PBEsol run on Pd2AuAl [P4/mmm, tetragonal] finished: lowest Γ-point phonon frequency excluding acoustic modes (imaginary reported as negative) = 92.13 cm^-1, linear CTE α_avg (300 K) = 11.60 ppm/°C, macroscopic Grüneisen parameter at 300 K = 2.346, C_p at 300 K = 96.96 J/(mol K), entropy at 298.15 K = 142.08 J/(mol K)
r2SCAN run on wurtzite BN finished: S_vib(50 K) = 0.0 J/(mol K), S_vib(100 K) = 0.2 J/(mol K), S_vib(200 K) = 2.2 J/(mol K), S_vib(298 K) = 6.6 J/(mol K), S_vib(600 K) = 24.6 J/(mol K), S_vib(1000 K) = 45.2 J/(mol K) [observed: BN (phase not stated): standard entropy 14.81 J/(mol K) (298.15 K)]
r2SCAN run on Ca2Pt2Zn [C2/c, monoclinic] finished: E_hull = 8 meV atom⁻¹, cohesive energy of the solid = 4.34 eV per atom, DOS at E_F = 0.34 per eV per atom, bare Sommerfeld coefficient = 4.00 mJ/(mol K²), ρ = 8.44 g/cm3, ΔE_f with SOC = -0.915 eV per atom
r2SCAN run on ZrTi2O6 [Cm, monoclinic] finished: S_vib(50 K) = 8.1 J/(mol K), S_vib(100 K) = 34.2 J/(mol K), S_vib(200 K) = 99.9 J/(mol K), S_vib(298 K) = 159.3 J/(mol K), S_vib(600 K) = 290.7 J/(mol K), S_vib(1000 K) = 399.6 J/(mol K)
r²SCAN+rVV10 run on Sn3TeSe8 [R-3m, rhombohedral] finished: S_vib(50 K) = 70 J/(mol K), S_vib(100 K) = 188 J/(mol K), S_vib(200 K) = 364 J/(mol K), S_vib(298 K) = 476 J/(mol K), S_vib(600 K) = 682 J/(mol K), S_vib(1000 K) = 834 J/(mol K)
PBEsol, quasi-harmonic to first order, at constant pressure, with the electrons' part, if any run on ZrTi5N4 [C2/m] finished: isobaric heat capacity C_p at 300 K (PBEsol) = 197 J/(mol K)
r2SCAN run on Ba3Zn4In2 [C2/m, monoclinic] finished: E_hull = 72 meV atom⁻¹, cohesive energy of the solid = 2.19 eV per atom, DOS at E_F = 0.74 per eV per atom, bare Sommerfeld coefficient = 15.57 mJ/(mol K²), ρ = 5.59 g/cm3
r²SCAN+rVV10 run on Na2AgAuTe2 [P-6m2] finished: E_hull = 34 meV atom⁻¹, cohesive energy of the solid = 2.95 eV per atom, DOS at E_F = 0.014 per eV per atom, bare Sommerfeld coefficient = 0.18 mJ/(mol K²), ρ = 6.53 g/cm3, ΔE_f with SOC = -0.569 eV per atom
r²SCAN+rVV10 run on amorphous Ta59Hf41 oxide (remark: a learned potential made the glass) finished: vibrational entropy at 300 K = 2.47 k_B per atom, zero-point energy per atom = 70.3 meV atom⁻¹
PBEsol+DMFT run on Sr2NbSnO6 [I4/m, tetragonal] finished: Sommerfeld coefficient = 27.14 mJ/(mol K²)
PBEsol run on LaRhTe [F-43m] finished: lowest Γ-point phonon frequency excluding acoustic modes (imaginary reported as negative) = 103.9 cm^-1, linear CTE α_avg (300 K) = 12.94 ppm/°C, macroscopic Grüneisen parameter at 300 K = 2.359, C_p at 300 K = 74.91 J/(mol K), entropy at 298.15 K = 126.72 J/(mol K), signed birefringence (n_ε − n_ω) = 0.000
r2SCAN run on YMo2 [Fd-3m, cubic] finished: E_hull = 157 meV atom⁻¹, cohesive energy of the solid = 4.97 eV per atom, DOS at E_F = 0.99 per eV per atom, bare Sommerfeld coefficient = 7.02 mJ/(mol K²), ρ = 7.87 g/cm3